DFT results

| Compound | Space group | Case | Functional | Lattice thermal conductivity within one 100 nm grain (a) [W/(m K)] | Lattice thermal conductivity within one 100 nm grain (b) [W/(m K)] | Lattice thermal conductivity within one 100 nm grain (c) [W/(m K)] |
|---|---|---|---|---|---|---|
| CaZnSi₂N₄ | I4̄, No. 82 | at 600 K | DFT-r2SCAN | 3.7 | 3.7 | 2.8 |
| BaNd2In2O7 | P42/mnm | at 300 K | DFT-r2SCAN | 2.4 | 2.4 | 1.7 |